Computed values

| Formula | Space group | Functional | Result |
|---|---|---|---|
| Ca2PdAuAs2 | P-6m2 | r²SCAN | lightness (L*) 69; a* value -4; CIELAB b* (+ yellow, − blue) 1; C* 4 |
| Pt4Au2Si7 | C2/m | r²SCAN | lightness (L*) 76; a* value 2; CIELAB b* (+ yellow, − blue) 1; C* 2 |
| LaPt2GaAl | P4/nmm | r²SCAN | lightness (L*) 78; a* value 4; C* 6 |
| HfPSe | Immm | r²SCAN | lightness (L*) 67; a* value -1; CIELAB b* (+ yellow, − blue) -6; C* 6 |
| SrCa5Mg4 | P4/mmm | r²SCAN | lightness (L*) 82; a* value 2; CIELAB b* (+ yellow, − blue) 3; C* 4 |
| MoNiAu2 | P4mm | r²SCAN | lightness (L*) 82; a* value 3; CIELAB b* (+ yellow, − blue) 3; C* 4 |
| Y2Sn3Sb | I41/amd | r²SCAN | lightness (L*) 77; a* value 2; CIELAB b* (+ yellow, − blue) 5; C* 5 |
| U2PN2 | P-3m1 | r²SCAN | lightness (L*) 71; a* value -5; CIELAB b* (+ yellow, − blue) -3; C* 6 |